Simulation summary

When NbRhSi [Pnma, orthorhombic] is calculated with DFT-r2SCAN, the net moment per formula unit is 0.00 μB.
We ran r2SCAN+rVV10 on TaSbO$_4$ [Pbcn, orthorhombic] and found that its net moment per formula unit is 0.00 μB.
When Co$_5$Ga$_6$ [Immm, orthorhombic] is calculated with DFT-r2SCAN, the net moment per formula unit is 0.00 μB.
We ran DFT-r2SCAN on Pd$_3$Ag$_2$Au$_3$ [I$\bar{4}$m2, tetragonal] and found that its net moment per formula unit is 0.00 μB.
When YCo$_4$Ni$_2$Ga$_6$ [Immm, orthorhombic] is calculated with DFT-PBE, the net moment per formula unit is 0.00 μB.
When CuZnPS4 [I-4] is calculated with DFT-r2SCAN, the net moment per formula unit is 0.00 μB.
We ran DFT-HSE06 on lithium metaarsenate (LiAsO$_3$) [R3c, rhombohedral] and found that its net moment per formula unit is 0.00 μB.
When V$_5$Mn$_6$Ge [Cmmm, orthorhombic] is calculated with DFT-PBEsol, the net moment per formula unit is 0.72 μB.
We ran DFT-r2SCAN on Li7Ba2Au [R3m] and found that its net moment per formula unit is 0.00 μB.
When cadmium orthogermanate (Cd$_2$GeO$_4$) [R$\bar{3}$, rhombohedral] is calculated with DFT-r2SCAN, the net moment per formula unit is 0.00 μB.
We ran DFT-r2SCAN on NaLiBa$_2$F$_6$ [P$\bar{3}$m1, trigonal] and found that its net moment per formula unit is 0.00 μB.
When BaLaCuO4 [I4mm] is calculated with DFT-PBEsol, the net moment per formula unit is 0.00 μB.
When Cr$_2$VTe$_4$ [C2/m, monoclinic] is calculated with DFT-r2SCAN, the net moment per formula unit is 9.00 μB.
We ran r2SCANh on CaUZr$_{22}$O$_{24}$N$_{16}$ [Pm, monoclinic] and found that its net moment per formula unit is 0.00 μB.
We ran DFT-r2SCAN on Eu$_4$NiPtCu$_2$Al$_8$ [Cm, monoclinic] (remark: another spin order may be lower) and found that its net moment per formula unit is 28.59 μB.
We ran r2SCAN+rVV10 on 3R-niobium diselenide and found that its net moment per formula unit is 0.89 μB.
When Co$_2$In$_2$O$_5$ [P6$_3$/mmc, hexagonal] is calculated with DFT-r2SCAN, the net moment per formula unit is 0.01 μB.
When Sr3S2F2 [I213] is calculated with DFT-r2SCAN, the net moment per formula unit is 0.00 μB.
We ran DFT (LDA) on Mg$_6$LaTi [P4/mmm, tetragonal] (remark: not the ground state) and found that its net moment per formula unit is 0.00 μB.
We ran DFT-r2SCAN on HfNi$_4$As$_2$ [P4$_2$/mnm, tetragonal] and found that its net moment per formula unit is 0.00 μB.
We ran r2SCAN+U on WSiO$_4$ [C2/m, monoclinic] and found that its net moment per formula unit is 0.00 μB.
We ran DFT-PBE on Sc2CoGa8 [P4/mmm] and found that its net moment per formula unit is 0.00 μB.
When Mo2MnVPt4 [Cmmm] is calculated with r2SCAN+rVV10 (remark: doubtful; another spin order may be lower), the net moment per formula unit is 2.47 μB.
When Ta$_3$V$_6$MnSi$_2$ [P3m1, trigonal] is calculated with DFT-r2SCAN, the net moment per formula unit is 0.00 μB.
When Mn$_2$SbCl [P3m1, trigonal] is calculated with r2SCAN+rVV10 (remark: doubtful: the cell's symmetry or starting geometry may have kept it from a lower structure; another spin order may be lower), the net moment per formula unit is 9.87 μB.
We ran r2SCAN+SOC on Sr$_2$FeTaO$_6$ [P4/mmm, tetragonal] (remark: other calculations of this phase find no net moment) and found that its net moment per formula unit is 4.70 μB.
When MnNi5 [Cmmm] is calculated with r2SCAN+rVV10, the net moment per formula unit is 7.00 μB.
We ran PBE+U on Li$_3$FeSiO$_5$ [P1, triclinic] and found that its net moment per formula unit is 0.00 μB.
When InVO$_2$(SeO$_3$)$_2$ [Pm, monoclinic] is calculated with r2SCAN+rVV10, the net moment per formula unit is 0.00 μB.
When NiCu [R$\bar{3}$m, rhombohedral] is calculated with DFT-HSE06 (remark: other calculations of this phase find no net moment), the net moment per formula unit is 0.85 μB.
When NiSb$_3$O$_6$ [P1, triclinic] is calculated with r2SCAN+U+rVV10, the net moment per formula unit is 0.00 μB.
When Nb$_2$Mn [I4/mcm, tetragonal] is calculated with MS0, the net moment per formula unit is 1.24 μB.